compound, space group, case, theory, result, measured
CaZnAl, Imma, -, HSE06, DOS near E_F (about ±0.2 eV) 0.336 states/eV per atom, -
rhombohedral nickel carbide, -, -, r2SCAN, a 4.557 Å; c 12.84 Å; crystallographic density D_x 8.115 g/cm³; average nearest-neighbor distance ⟨d_NN⟩ 1.871 Å, "a = 4.553, c = 12.92 Å (rhombohedral, hexagonal axes); Ni3C (trigonal, R-3c): density = 7.957 g/cm³"
C15H21Br3, R3, -, r²SCAN+rVV10, electron density-of-states effective mass 6.4 mₑ; electron effective density of states (Nc) at 300 K 4.1e+20 cm^-3; E_CB2 − E_CB1 0.00 eV; effective hole mass 10 mₑ; hole density-of-states effective mass 10 mₑ; effective density of states at the valence band edge at 300 K 7.9e+20 cm^-3, -
2H-MoS2, P63/mmc, O on S's site next to interstitial H, HSE06, trap level E_t − E_v (+1/0) 1.01 eV; donor ionization energy (+1/0) 0.43 eV, -
W11Pt, Pmma, without spin polarization, r2SCAN, formation enthalpy 0.06 eV/atom, -
Cs2GdYS4, P-3m1, -, r²SCAN+rVV10, S 3p PDOS per atom integrated over occupied states 4.9; VBM-referenced center of mass of the occupied S 3p partial DOS -1.29 eV, -
Sr2Mg6AgZn, R-3m, -, r2SCAN, NN Mg–Zn separation 2.61 Å; NN Mg–Ag separation 2.69 Å; NN Sr–Mg separation 3.68 Å, -
K2HgSnSe4, I-42m, -, r²SCAN+rVV10, avg. Bader charge (K) 0.81 e; avg. Bader charge (Hg) 0.41 e; avg. Bader charge (Sn) 1.27 e; avg. Bader charge (Se) -0.82 e, -
LaPt3As, I4mm, -, HSE06, calculated band-gap energy 0.00 eV, -
MgIr, Cmmm, -, r2SCAN, resistivity–mean free path product along the worst axis 24.4 ×10⁻¹⁶ Ω m², -
TiCrMnIr, F-43m, -, r²SCAN with spin–orbit coupling, μ₀M_spin 0.41 T, -
HgMgSe2, R3m, -, r2SCAN, crystallographic density D_x 5.703 g/cm³; average nearest-neighbor distance ⟨d_NN⟩ 2.603 Å; a 4.303 Å; c 20.86 Å; average distance from the Se site to its 4 nearest neighbors 2.628 Å, -